First-principles data

Task: estimate the r2SCAN meta-GGA result for FeRhS4 in P21/c.
Answer: net magnetic moment μ 0.14 Bohr magnetons per atom